r2SCAN+rVV10 gives La6SbAs3S2 (C2/m) a formation energy relative to the convex hull of 28 meV per atom, an energy of cohesion of 5.62 eV atom⁻¹, a total DOS at the Fermi energy of 0.32 per eV per atom, a bare electronic specific heat coefficient γ of 9.1 mJ/(mol K²), a mass density of 5.94 g/cm3 and a formation energy per atom including spin-orbit coupling of -1.992 eV atom⁻¹.
r2SCAN meta-GGA predicts that MoRh4 (I4/m) has a formation energy relative to the convex hull of 76 meV per atom, an energy of cohesion of 5.62 eV atom⁻¹, a total DOS at the Fermi energy of 1.12 per eV per atom, a bare electronic specific heat coefficient γ of 13.15 mJ/(mol K²) and a mass density of 12.03 g/cm3.
r2SCAN meta-GGA predicts that Pt6ZnBi (P4/mmm) has a formation energy relative to the convex hull of 45 meV per atom, an energy of cohesion of 4.95 eV atom⁻¹, a total DOS at the Fermi energy of 0.51 per eV per atom, a bare electronic specific heat coefficient γ of 9.60 mJ/(mol K²), a mass density of 18.58 g/cm3 and a formation energy per atom including spin-orbit coupling of -0.158 eV atom⁻¹.
r2SCAN meta-GGA gives Cs3KTl2F9 (P-3m1) a formation energy relative to the convex hull of 60 meV per atom, an energy of cohesion of 3.55 eV atom⁻¹, a total DOS at the Fermi energy of 0.12 per eV per atom, a bare electronic specific heat coefficient γ of 4.2 mJ/(mol K²), a mass density of 5.45 g/cm3 and a formation energy per atom including spin-orbit coupling of -2.529 eV atom⁻¹.
r2SCAN meta-GGA predicts that Y2SiAs (Cmcm) has a formation energy relative to the convex hull of 38 meV per atom, an energy of cohesion of 5.27 eV atom⁻¹, a total DOS at the Fermi energy of 0.28 per eV per atom, a bare electronic specific heat coefficient γ of 2.68 mJ/(mol K²) and a mass density of 4.98 g/cm3.
r2SCAN+rVV10 predicts that Y4SnAsTe2 (P2/m) has a formation energy relative to the convex hull of 16 meV per atom, an energy of cohesion of 5.14 eV atom⁻¹, a total DOS at the Fermi energy of 0.26 per eV per atom, a bare electronic specific heat coefficient γ of 4.88 mJ/(mol K²), a mass density of 5.91 g/cm3 and a formation energy per atom including spin-orbit coupling of -1.524 eV atom⁻¹.
r2SCAN meta-GGA gives SrCuP (P63/mmc) a formation energy relative to the convex hull of 0.0 meV per atom, an energy of cohesion of 3.98 eV atom⁻¹, a total DOS at the Fermi energy of 0.05 per eV per atom, a bare electronic specific heat coefficient γ of 0.33 mJ/(mol K²) and a mass density of 4.87 g/cm3.
r2SCAN+rVV10 predicts that SrLa2PuAs4 (P2/m) has a formation energy relative to the convex hull of 48 meV per atom, an energy of cohesion of 4.83 eV atom⁻¹, a total DOS at the Fermi energy of 0.26 per eV per atom, a bare electronic specific heat coefficient γ of 4.96 mJ/(mol K²), a mass density of 6.61 g/cm3 and a formation energy per atom including spin-orbit coupling of -1.544 eV atom⁻¹.
r2SCAN+rVV10 gives Ta2RhSe6 (C2/m) a formation energy relative to the convex hull of 80 meV per atom, an energy of cohesion of 5.06 eV atom⁻¹, a total DOS at the Fermi energy of 0.27 per eV per atom, a bare electronic specific heat coefficient γ of 5.67 mJ/(mol K²), a mass density of 7.90 g/cm3 and a formation energy per atom including spin-orbit coupling of -0.756 eV atom⁻¹.
r2SCAN meta-GGA gives Li5Cr2N5 (P-1) a formation energy relative to the convex hull of 78 meV per atom, an energy of cohesion of 3.93 eV atom⁻¹, a total DOS at the Fermi energy of 0.11 per eV per atom, a bare electronic specific heat coefficient γ of 3.0 mJ/(mol K²) and a mass density of 2.95 g/cm3.
r2SCAN meta-GGA gives La12Zn5In (Immm) a formation energy relative to the convex hull of 47 meV per atom, an energy of cohesion of 3.40 eV atom⁻¹, a total DOS at the Fermi energy of 1.01 per eV per atom, a bare electronic specific heat coefficient γ of 43.0 mJ/(mol K²) and a mass density of 6.23 g/cm3.
r2SCAN meta-GGA gives Ca3Mg4Ag4 (Immm) a formation energy relative to the convex hull of 29 meV per atom, an energy of cohesion of 2.46 eV atom⁻¹, a total DOS at the Fermi energy of 0.49 per eV per atom, a bare electronic specific heat coefficient γ of 12.8 mJ/(mol K²) and a mass density of 4.05 g/cm3.
r2SCAN meta-GGA gives Y4GaSnO (Cmcm) a formation energy relative to the convex hull of 94 meV per atom, an energy of cohesion of 5.03 eV atom⁻¹, a total DOS at the Fermi energy of 0.63 per eV per atom, a bare electronic specific heat coefficient γ of 10.43 mJ/(mol K²), a mass density of 5.50 g/cm3 and a formation energy per atom including spin-orbit coupling of -1.395 eV atom⁻¹.
r2SCAN meta-GGA predicts that Y2CoPt4Ge3 (P-4m2) has a formation energy relative to the convex hull of 50 meV per atom, an energy of cohesion of 5.60 eV atom⁻¹, a total DOS at the Fermi energy of 0.53 per eV per atom, a bare electronic specific heat coefficient γ of 12.4 mJ/(mol K²), a mass density of 11.34 g/cm3 and a formation energy per atom including spin-orbit coupling of -0.850 eV atom⁻¹.
r2SCAN meta-GGA predicts that CaPdCuAs2 (I-4m2) has a formation energy relative to the convex hull of 40 meV per atom, an energy of cohesion of 3.85 eV atom⁻¹, a total DOS at the Fermi energy of 0.24 per eV per atom, a bare electronic specific heat coefficient γ of 2.80 mJ/(mol K²) and a mass density of 6.54 g/cm3.
r2SCAN+rVV10 gives Ba3Ce2UAs6 (C2/m) a formation energy relative to the convex hull of 1 meV per atom, an energy of cohesion of 4.73 eV atom⁻¹, a total DOS at the Fermi energy of 0.91 per eV per atom, a bare electronic specific heat coefficient γ of 25.7 mJ/(mol K²), a mass density of 6.23 g/cm3 and a formation energy per atom including spin-orbit coupling of -1.445 eV atom⁻¹.
r2SCAN meta-GGA gives Hf2Fe2Ir2ZnAl (P-4m2) a formation energy relative to the convex hull of 146 meV per atom, an energy of cohesion of 5.71 eV atom⁻¹, a total DOS at the Fermi energy of 0.25 per eV per atom, a bare electronic specific heat coefficient γ of 4.72 mJ/(mol K²), a mass density of 13 g/cm3 and a formation energy per atom including spin-orbit coupling of -0.546 eV atom⁻¹.
r2SCAN meta-GGA gives B2 W0.5Mo0.5 (WMo) a formation energy relative to the convex hull of 0.0 meV per atom, an energy of cohesion of 6.81 eV atom⁻¹, a total DOS at the Fermi energy of 0.45 per eV per atom, a bare electronic specific heat coefficient γ of 2.14 mJ/(mol K²), a mass density of 14.74 g/cm3 and a formation energy per atom including spin-orbit coupling of 0.000 eV atom⁻¹.
r2SCAN meta-GGA gives Ag2GaSn (P21/m) a formation energy relative to the convex hull of 95 meV per atom, an energy of cohesion of 2.87 eV atom⁻¹, a total DOS at the Fermi energy of 0.30 per eV per atom, a bare electronic specific heat coefficient γ of 2.84 mJ/(mol K²), a mass density of 8.28 g/cm3 and a formation energy per atom including spin-orbit coupling of 0.086 eV atom⁻¹.
r2SCAN+rVV10 gives Rb3Sc2HfTe6 (C2/m) a formation energy relative to the convex hull of 21 meV per atom, an energy of cohesion of 4.05 eV atom⁻¹, a total DOS at the Fermi energy of 0.45 per eV per atom, a bare electronic specific heat coefficient γ of 12.7 mJ/(mol K²), a mass density of 5.41 g/cm3 and a formation energy per atom including spin-orbit coupling of -1.319 eV atom⁻¹.
r2SCAN+rVV10 gives K3Sc2PaSe6 (C2/m) a formation energy relative to the convex hull of 23 meV per atom, an energy of cohesion of 4.62 eV atom⁻¹, a total DOS at the Fermi energy of 0.52 per eV per atom, a bare electronic specific heat coefficient γ of 14.8 mJ/(mol K²), a mass density of 4.68 g/cm3 and a formation energy per atom including spin-orbit coupling of -1.765 eV atom⁻¹.
r2SCAN+U+rVV10 predicts that K2MnI2Br4 (C2/m) has a formation energy relative to the convex hull of 143 meV per atom, a total DOS at the Fermi energy of 0.08 per eV per atom, a bare electronic specific heat coefficient γ of 1.71 mJ/(mol K²), a mass density of 4.05 g/cm3 and a formation energy per atom including spin-orbit coupling of -1.172 eV atom⁻¹.
r2SCAN meta-GGA predicts that Y2FeCoGe4 (Amm2) has a formation energy relative to the convex hull of 78 meV per atom, an energy of cohesion of 4.66 eV atom⁻¹, a total DOS at the Fermi energy of 0.50 per eV per atom, a bare electronic specific heat coefficient γ of 9.52 mJ/(mol K²) and a mass density of 6.74 g/cm3.
r2SCAN meta-GGA gives Fe5Zn4 (I4/mmm) a formation energy relative to the convex hull of 34 meV per atom, an energy of cohesion of 3.23 eV atom⁻¹, a total DOS at the Fermi energy of 0.55 per eV per atom, a bare electronic specific heat coefficient γ of 11.79 mJ/(mol K²) and a mass density of 7.97 g/cm3.